Task: estimate the DFT-HSE06 result for ordered inverse spinel TiMg₂O₄.
Answer: net magnetic moment 0.0 μB/atom

Task: estimate the DFT-r2SCAN result for Ni₂VB₄ (Immm, no. 71).
Answer: net magnetic moment 0.0 μB/atom

Q: What does DFT-r2SCAN give for ordered Ba₀.₅Sr₀.₅Be₂P₂ (P4/mmm, no. 123)?
A: The net magnetic moment is 0.0 μB/atom.

Task: estimate the DFT-r2SCAN result for BiK₂H (Cmcm, no. 63).
Answer: net magnetic moment 0.0 μB/atom